| formula | space group | system | method | result |
|---|---|---|---|---|
| BaIrO3 (barium iridate) | C2/c | (010) surface plane, terminated by a half-occupied layer of Ba2Ir2, with O beneath | r2SCAN | μ_loc (topmost Ir atoms) 0.00 μB |
| Fe1 Sc1 Si1(001) surface | Pnma | Sc-terminated, with Si beneath | r2SCAN | μ_loc (topmost Fe atoms) 2.57 μB |
| Heusler Fe2TiSn | Fm-3m | (110) surface, ending in Fe2TiSn over Fe2TiSn | r2SCAN | μ_loc (topmost Fe atoms) 2.78 μB |
| Fe1 Te2 Zr6(10-10) surface | P-62m | Zr-terminated, with Te beneath | r2SCAN | μ_loc (topmost Fe atoms) 1.51 μB |
| La3NiWO6S3 | P63/m | (11-20) surface, ending in half a plane of La over S | r2SCAN | μ_loc (topmost Ni atoms) 0.73 μB |
| Y2Ti3Si4 | P21/c | (010) surface, ending in YTi over Si | r2SCAN | μ_loc (topmost Ti atoms) 0.89 μB |
| Ba4 Mn3 O12 Y1(01-12) surface | R-3m | BaO-terminated, with Ba beneath | r2SCAN | μ_loc (topmost Mn atoms) 2.18 μB |